DFT results

At the r2SCAN level, glassy Mo54W6B40 (remark: a learned potential made the glass; this method failed its lab check) shows a thermal conductivity (electronic + lattice) at 300 K of 5.38 W m-1 K-1, a κel(300 K) of 4.75 W m-1 K-1 and a phononic thermal conductivity kph at 300 K of 0.64 W m-1 K-1.